When LaSbSe (space group P4/nmm) is calculated with r2SCAN+rVV10, the L* (CIELAB colour) is 64.
When intermetallic Sr3Ag7In2 (space group R-3m) is calculated with DFT-r2SCAN, the L* (CIELAB colour) is 89, the CIELAB a* is 0.00, the b* value is 4 and the chroma (C*ab) is 4.
We ran DFT-r2SCAN on intermetallic Pd3Au2Bi2 (space group C2/m) and found that its L* (CIELAB colour) is 81, its CIELAB a* is 0.00, its b* value is 1 and its chroma (C*ab) is 1.
When BaCaGe2 (barium calcium germanide) (space group Pnma) is calculated with DFT-r2SCAN, the L* (CIELAB colour) is 71, the CIELAB a* is -2, the b* value is -1 and the chroma (C*ab) is 2.
We ran DFT-r2SCAN on intermetallic La6CoZn2 (space group P-62m) and found that its L* (CIELAB colour) is 86, its CIELAB a* is 0.00, its b* value is 3 and its chroma (C*ab) is 3.
We ran r2SCAN+rVV10 on LaTe2 (lanthanum telluride) (space group P4/nmm) and found that its L* (CIELAB colour) is 59, its CIELAB a* is 2, its b* value is -9 and its chroma (C*ab) is 9.
We ran DFT-r2SCAN on Zr2Ru5SnSi2 (zirconium ruthenium tin silicide) (space group P4/mbm) and found that its L* (CIELAB colour) is 76, its CIELAB a* is 1, its b* value is -2 and its chroma (C*ab) is 2.
We ran DFT-r2SCAN on intermetallic Ba2Zn2In (space group Cmmm) and found that its L* (CIELAB colour) is 83, its CIELAB a* is -5, its b* value is 6 and its chroma (C*ab) is 8.
When intermetallic Ca2In8Bi (space group P4/mmm) is calculated with DFT-r2SCAN, the L* (CIELAB colour) is 90, the CIELAB a* is -1, the b* value is 1 and the chroma (C*ab) is 1.
When ZrRh5As (zirconium rhodium arsenide) (space group P4/mmm) is calculated with DFT-r2SCAN, the L* (CIELAB colour) is 78, the CIELAB a* is -2, the b* value is -3 and the chroma (C*ab) is 4.
When Sr3Rh2Pd2As4 (strontium rhodium palladium arsenide) (space group P-3m1) is calculated with DFT-r2SCAN, the L* (CIELAB colour) is 76, the CIELAB a* is -5, the b* value is 7 and the chroma (C*ab) is 9.
When intermetallic LaSc2Rh (space group P4/mmm) is calculated with DFT-r2SCAN, the L* (CIELAB colour) is 83, the CIELAB a* is -4, the b* value is 5 and the chroma (C*ab) is 6.
We ran DFT-r2SCAN on La3Ge5 (lanthanum germanide) (space group Cmcm) and found that its L* (CIELAB colour) is 75, its CIELAB a* is -2, its b* value is -3 and its chroma (C*ab) is 4.
We ran DFT-r2SCAN on intermetallic MgZr2Pd2 (space group P4/mbm) and found that its L* (CIELAB colour) is 79, its CIELAB a* is 0.00, its b* value is 1 and its chroma (C*ab) is 1.
We ran DFT-r2SCAN on Sr2ScPt4Si3 (strontium scandium platinum silicide) (space group P-4m2) and found that its L* (CIELAB colour) is 72, its CIELAB a* is -1, its b* value is 2 and its chroma (C*ab) is 2.
When LaPd2Si (lanthanum palladium silicide) (space group Cmcm) is calculated with DFT-r2SCAN, the L* (CIELAB colour) is 72, the CIELAB a* is 4, the b* value is -3 and the chroma (C*ab) is 4.
When intermetallic TiNiPdPt (space group I-4m2) is calculated with DFT-r2SCAN, the L* (CIELAB colour) is 82, the CIELAB a* is -1, the b* value is -5 and the chroma (C*ab) is 5.
When intermetallic Ag2AuZn2 (space group Immm) is calculated with DFT-r2SCAN, the L* (CIELAB colour) is 88, the CIELAB a* is 0.00, the b* value is 2 and the chroma (C*ab) is 2.
When BaYAu2 (space group P4/mmm) is calculated with DFT-r2SCAN, the L* (CIELAB colour) is 66, the CIELAB a* is 9, the b* value is -7 and the chroma (C*ab) is 12.
When intermetallic NiPd2Pt (space group C2/m) is calculated with DFT-r2SCAN, the L* (CIELAB colour) is 87, the CIELAB a* is 0.00, the b* value is 5 and the chroma (C*ab) is 5.
We ran DFT-r2SCAN on intermetallic LaCu2Al2 (space group I4/mmm) and found that its L* (CIELAB colour) is 73, its CIELAB a* is 8, its b* value is -7 and its chroma (C*ab) is 10.
When intermetallic VCr2Ni9 (space group P4/mmm) is calculated with DFT-r2SCAN, the L* (CIELAB colour) is 85, the CIELAB a* is 0.00, the b* value is -2 and the chroma (C*ab) is 2.
When Pd4Sb (palladium antimonide) (space group Cmmm) is calculated with DFT-r2SCAN, the L* (CIELAB colour) is 80, the CIELAB a* is 0.00, the b* value is 3 and the chroma (C*ab) is 3.
We ran DFT-r2SCAN on intermetallic ZrSn2 (space group Fddd) and found that its L* (CIELAB colour) is 78, its CIELAB a* is 0.00, its b* value is -2 and its chroma (C*ab) is 2.